We ran r²SCAN on Sr3Ga2Ge2 (space group C2/m) and found that its reflectance at 450 nm is 43 %, its reflectance at 550 nm is 42 %, its reflectance at 633 nm is 39 % and its reflectance at 650 nm is 40 %. When Co₂PdSn₄ (space group C2/m, No. 12) (+0.8% (100) biaxial strain) is calculated with HSE, the calculated energy gap is 0.00 eV.